Computed values

Q: What does r2SCAN meta-GGA give for Cu2InAlS4 (I-42m) (at 300 kelvin)?
A: The 50% thermal conductivity accumulation frequency is 32 1/cm and the 90% thermal conductivity accumulation frequency is 63 1/cm.

Q: What does r2SCAN meta-GGA give for SrSbO2Cl (Cmcm) (at 600 kelvin)?
A: The 50% thermal conductivity accumulation frequency is 69 1/cm and the 90% thermal conductivity accumulation frequency is 400 1/cm.

Task: estimate the r2SCAN meta-GGA result for Ca2B2O5 (P2_1/c) (at 600 kelvin).
Answer: 50% thermal conductivity accumulation frequency 71 1/cm and 90% thermal conductivity accumulation frequency 215 1/cm

Task: estimate the r²SCAN+rVV10 result for Sn2TeSe3 (Pm) (at 300 kelvin).
Answer: 50% thermal conductivity accumulation frequency 42 1/cm and 90% thermal conductivity accumulation frequency 90 1/cm

Task: estimate the r²SCAN+U result for LiMnVF6 (P4_2nm) (at 300 kelvin).
Answer: 50% thermal conductivity accumulation frequency 65 1/cm and 90% thermal conductivity accumulation frequency 187 1/cm

Q: What does r2SCAN meta-GGA give for pyrite-type GeN2 (at 300 kelvin)?
A: The 50% thermal conductivity accumulation frequency is 108 1/cm and the 90% thermal conductivity accumulation frequency is 261 1/cm.

Task: estimate the r2SCAN meta-GGA result for NaMgAs (P4/nmm) (at 300 kelvin).
Answer: 50% thermal conductivity accumulation frequency 61 1/cm and 90% thermal conductivity accumulation frequency 265 1/cm

Q: What does r2SCAN meta-GGA give for Pb2Cu(BO3)2 (P2_1/c) (at 300 kelvin)?
A: The 50% thermal conductivity accumulation frequency is 33 1/cm and the 90% thermal conductivity accumulation frequency is 199 1/cm.